Task: estimate the HSE06+D3(BJ) result for BiSe2 (P-1) (at 3 GPa).
Answer: calculated smallest direct gap 0.777 eV

Q: What does DFT-PBEsol give for InGaAl2P2SbAs (Cm) (-2% biaxial strain in the (010) plane)?
A: The calculated smallest direct gap is 0.174 eV.

Task: estimate the DFT-HSE06 result for Tl2VSCl5 (I4mm) (on the lattice of Tl2TaSCl5).
Answer: calculated smallest direct gap 2.235 eV and hole mass (harmonic mean over directions) 0.844 m_e

Q: What does HSE06+D3 give for Mg2In2S3Te2 (P-3m1)?
A: The calculated smallest direct gap is 2.374 eV.

Task: estimate the Hartree-Fock result for Al7Sb5As2 (R3m) (at 1.5 GPa).
Answer: calculated smallest direct gap 6.620 eV

Experimentally, SnO2 (rutile, P42/mnm) has a band gap of 3.7 eV (0 K).
Q: What does RS-DDH give for SnO2 (stannic oxide) (C2/m)?
A: The calculated smallest direct gap is 3.765 eV.

Q: What does DFT-r2SCAN give for the (110) surface of ScCuSnS3 (Cmc21) (3.6 Å film)?
A: The calculated smallest direct gap is 1.754 eV.

Experimentally, unstrained Li3GaN2 (Li3AlN2 type, Ia-3) has an optical gap of 4.15 eV (298 K, optical absorbance and photoacoustic).
Task: estimate the DD-RSH-CAM+SOC result for Li3GaN2 (lithium gallium nitride) (Ia-3) (-3% biaxial strain in the (110) plane, other dimensions held).
Answer: calculated smallest direct gap 4.558 eV

Task: estimate the r2SCANh result for MgCd2S3 (P-3m1) (-1.5% biaxial strain in the (0001) plane).
Answer: calculated smallest direct gap 2.586 eV

Q: What does DFT-PBEsol give for BeCd3S4 (P-43m) (-0.5% biaxial strain in the (001) plane)?
A: The calculated smallest direct gap is 1.710 eV.

Task: estimate the DFT-HSE06 result for Sc2S2Te (Immm) (+4.5% biaxial strain in the (100) plane).
Answer: calculated smallest direct gap 2.066 eV

Q: What does DFT-PBEsol give for CaGe2Te3 (Immm)?
A: The calculated smallest direct gap is 0.867 eV.

Q: What does evGW0@r2SCAN give for InScAl2N4 (P3m1) (on the lattice of InGaAl2N4)?
A: The calculated smallest direct gap is 3.017 eV.

Task: estimate the DFT-HSE06 result for AlSnO3 (P-31m).
Answer: calculated smallest direct gap 3.468 eV and hole mass (harmonic mean over directions) 0.510 m_e

Q: What does DFT-HSE06 give for Li2CdPbO4 (I-42m)?
A: The calculated smallest direct gap is 2.200 eV.

Measurements on unstrained ZnSe (F-43m) find a band gap of 2.7 eV (bulk).
Task: estimate the HSEsol result for zinc-blende ZnSe (F-43m) (+5.4% shear strain between [110] and [001]).
Answer: calculated smallest direct gap 2.088 eV